First-principles data

r²SCAN predicts that La2CuAu3 intermetallic (Pmm2, orthorhombic) has an absorptive part of the interband relative permittivity at 3 eV of 6.8 and an absorptive part of the interband relative permittivity at 5 eV of 5.9.
r2SCAN with HSE06 band edges gives a Te dopant on a Sb site in Ag2BiSbSe4 (Imma, orthorhombic) (optimal growth conditions for forming the defect) (remark: further charges may be stable) a formation energy E_f of the defect with charge +1 for a Fermi level at the top of the valence band of 0.05 eV, a formation energy E_f of the defect with charge 0 for a Fermi level at the top of the valence band of 0.46 eV and a formation energy E_f of the defect with charge -1 for a Fermi level at the top of the valence band of 1.18 eV.
r2SCAN+U+rVV10 gives InTiI4 (indium titanium iodide) (C2/m, monoclinic) an E above hull of 39 meV per atom, a theoretical density of 4.89 g cm⁻³ and a formation energy per atom including spin-orbit coupling of -0.748 eV atom⁻¹.
r²SCAN gives Y4Rh4Ga intermetallic (C2/m, monoclinic) a hyperbolic bandwidth of 0.00 eV and an average interband contribution to Im(ε) in the 800–2500 nm range of 36.
HSEsol predicts that Ti2ZrMoSe8 (P2/m) has a computed Eg of 0.0 eV.
r2SCANh predicts that Sc substituting for Ag in chalcopyrite AgInS2 (I-42d) (1 in 8) (remark: doubtful: the moment doesn't fit the electron count, so bands are partly filled on this k-mesh) has a computed largest eigenvalue gap in the neighborhood of the Fermi level of 1.091 eV, a computed HOMO-LUMO energy gap ΔEHL of 0.000 eV, a total spin magnetic moment of the cell of 1.25 μ_B and a largest atomic spin magnetic moment of 0.264 μ_B. In the lab, undoped AgInS2 (chalcopyrite, I-42d) shows a band gap of 1.87 eV (direct).
r²SCAN predicts that RaZrN2 (radium zirconium nitride) (P4/nmm, tetragonal) has an average volume per atom of 19 Å³ per atom.
r²SCAN predicts that Mg6In2Ga intermetallic (C2/m, monoclinic) has a per-atom electron population of the occupied Ga(4p) states of 3.1 and a gallium 4p band centre (filled states only, Fermi level at zero) of -2.65 eV.
mBEEF predicts that Y3MnAl3SiGe (P-6) (spins ferromagnetic) has an electronic density of states near the Fermi level (within about 0.4 eV) of 0.428 states/eV per atom, a spin polarisation near the Fermi level of -19.94 % and a largest atomic spin magnetic moment of 2.907 μ_B.
r2SCAN+rVV10 gives CaIn2SnBr6 (calcium indium tin bromide) (R3, rhombohedral) a first-neighbor distance r(Ca–Br) of 2.86 Å, a first-neighbor distance r(Sn–Br) of 2.94 Å and a first-neighbor distance r(In–Br) of 3.29 Å.
r2SCAN with HSE06 band edges predicts that a vacancy on the O sublattice in NaRhZrO4 (sodium rhodium zirconium oxide) (Imma, orthorhombic) (Wyck. 8h, x/a = 0, y/b = 0.05, z/c = 0.25) (remark: further charges may be stable) has a N_unpaired (q = 0) of 0.00, a N_unpaired (q = -1) of 1 and a N_unpaired (q = -2) of 0.00.
r2SCAN+rVV10 gives amorphous La57Hf43 oxide (remark: a learned potential made the glass) a specific heat capacity in the harmonic approximation at 500 K of 0.340 kJ/(kg K) and a specific heat capacity in the harmonic approximation at 600 K of 0.348 kJ/(kg K).
r²SCAN gives SrAg2Au3 intermetallic (Cmcm, orthorhombic) an unscreened plasma frequency of 4.17 eV, a √⟨v_F²⟩ of 6.77 ×10⁵ m/s, a ρλ of 20.6 ×10⁻¹⁶ Ω m², a minimum plasma frequency of 3.40 eV, an ωp,max of 4.89 eV and a resistivity × MFP along the best axis of 16.2 ×10⁻¹⁶ Ω m².
r²SCAN predicts that Li2AgAsO4 (I-42m, tetragonal) has a lithium electric field gradient (Vzz) of 0.14 ×10²¹ V/m², an asymmetry parameter of the electric field gradient at Li of 0.00, a magnitude of CQ(Li) of 0.135 MHz, a highest NQR transition frequency for Li of 0.067 MHz, a silver electric field gradient (Vzz) of 7.68 ×10²¹ V/m² and an asymmetry parameter of the electric field gradient at Ag of 0.00.
r2SCAN+rVV10 predicts that C16H12CdN6S4 (P21/c, monoclinic) has a computed min. direct gap of 1.39 eV.
r²SCAN predicts that BaCrO4 (barium chromium oxide) (I41/a, tetragonal) has a conduction-band effective mass of 4.00 mₑ.
r2SCAN+SOC gives TiFeNiRh intermetallic (Pmmm, orthorhombic) a μ_orb of Ni (spins ∥ b) of 0.022 μ_B.
HSE06 gives Sr(ClO4)2·4H2O (P-1) a computed monolayer band gap of 7.73 eV.
HISS gives ordered ZnS0.25Se0.5Te0.25 (Pmm2, orthorhombic) a frequency of the lowest Γ-point optical mode (negative values denote imaginary frequencies) of 56.84 cm-1.
r²SCAN predicts that BaYNb6Cl18 (R3) has an E above hull of 17 meV per atom, a cohesion energy of 4.45 eV atom⁻¹ and a theoretical density of 3.70 g cm⁻³.
r2SCAN+SOC gives Cu2CdSiSe4 (Pmn21, orthorhombic) (remark: The undoped crystal's own electrons and holes change the coefficient by 10 μV/K or more up to 10¹⁸ per cm³ at 900 K, and the second set's often at heavier doping and lower temperature too. Those values hang on the gap, and on giving electrons and holes the same relaxation time. r2SCAN usually makes a gap too narrow. HSE06 gives these bands a gap of 1.53 eV) an intrinsic carrier concentration at 600 K of 9.8e+15 cm⁻³ and an intrinsic carrier concentration at 900 K of 2.8e+17 cm⁻³.
rVV10 predicts that HgI2 (mercury iodide) (Cmc21, orthorhombic) (P = 2 GPa) has a frequency of the lowest Γ-point optical mode (negative values denote imaginary frequencies) of 15.06 cm-1.
r2SCAN+rVV10 predicts that Ag(PF6)2 (P-1) has a per-atom electron population of the occupied Ag(4d) states of 9.3, a barycentre of the filled part of the Ag 4d band referenced to the valence band edge Ev of -1.88 eV, a per-atom electron population of the occupied P(3p) states of 0.8, a barycentre of the filled part of the P 3p band referenced to the valence band edge Ev of -6.02 eV, a per-atom electron population of the occupied F(2p) states of 5.5 and a barycentre of the filled part of the F 2p band referenced to the valence band edge Ev of -2.93 eV.
HSE06 predicts that O vacancy in rutile GeO2 (P42/mnm) has a metastable charge-state transition level (2+/+) referenced to the VBM of 2.74 eV, a metastable charge-state transition level (2+/+) under the CBM of 1.00 eV, a metastable charge-state transition level (+/0) referenced to the VBM of 2.52 eV and a metastable charge-state transition level (+/0) under the CBM of 1.22 eV.
r2SCAN+SOC gives V2CrGa intermetallic (P42/mmc, tetragonal) an orbital magnetic moment of vanadium with spins along [110] of -0.017 μ_B.
HSE06+D3(BJ) gives C20H28Br2O4 (P21/c) (remark: doubtful: the cell isn't fully relaxed) a computed Eg of 5.0 eV.
r2SCAN+SOC predicts that conduction-band electrons in ScAlTeO6 (P-31c, trigonal) has a Seebeck coefficient S at T = 900 K and doping concentration 1e+18 cm⁻³ of -760 μV K⁻¹, a Seebeck coefficient S at T = 900 K and doping concentration 1e+19 cm⁻³ of -561 μV K⁻¹, a Seebeck coefficient S at T = 900 K and doping concentration 1e+20 cm⁻³ of -364 μV K⁻¹ and a Seebeck coefficient S at T = 900 K and doping concentration 1e+21 cm⁻³ of -175 μV K⁻¹.
r2SCAN+rVV10 with HSE06 band edges gives a film of face-centered cubic silver(110) on orthorhombic Ag2BaSnSe4(001), coincidence cell 2 (remark: this method failed a lab check: a barrier's change between two metals on one substrate) an n-type Schottky barrier of 0.660 eV and a p-type Schottky barrier of 0.213 eV.
r²SCAN predicts that Ti2Fe2RhPtAl2 (P-4m2, tetragonal) has a local magnetic moment on Rh of -0.06 μ_B and a local magnetic moment on Pt of 0.05 μ_B.
r2SCAN with HSE06 band edges gives an interstitial H atom in K2TiO3 (potassium titanium oxide) (Cmcm, orthorhombic) a charge-state transition level (+/−) referenced to the VBM of 3.76 eV and a charge-state transition level (+/−) under the CBM of 1.43 eV.
r2SCAN+U fit to orders gives α-quartz-type FePO4 (P3121, trigonal) (transition: Néel) a θCW (fit to energies of magnetic configurations) of -79 K. Measurements on FePO4 (P3121) find a Curie-Weiss temperature of -60 K (trigonal).
r2SCAN+SOC predicts that BiOF (Pnma) has a spin splitting ΔEVB of 0.00 meV, a linear spin-splitting coefficient for holes of 0.00 eV Å, a SOC-induced conduction-band spin splitting of 0.00 meV and a conduction-band spin-splitting constant α of 0.00 eV Å.